1T-VS2 [P-3m1], Pb substituting for V, 1 in 9; r2SCAN+D3(BJ); density of states within about 0.4 eV of the Fermi level 0.446 states/eV per atom; spin polarisation near the Fermi level 72.61 %; net spin moment of the cell 7.886 μB; largest spin moment on one atom 1.357 μB